DFT results

According to r2SCAN+rVV10, Ca3CdO4 (010) [Cmmm, no. 65] (remark: from the mean of two faces 0.5 eV apart) has a surface electron affinity E_ea calculated with a semilocal XC functional of 1.17 eV and a surface ionisation energy I at the semilocal level of 4.63 eV.